crystal & symmetry & functional & magnetic moment [μB/formula unit] \\
\hline
Hf$_{16}$Ta$_2$CdGa$_4$C$_{12}$Bi$_4$ & P2/m & r2SCAN+rVV10 & 0.00 \\